{"compound": "Ag (111)/CdAs2O6 (10-11) interface, fit 3", "method": "r2SCAN+rVV10", "remark": "this method failed a lab check: work of separation", "work of interfacial separation [J m-2]": 0.904}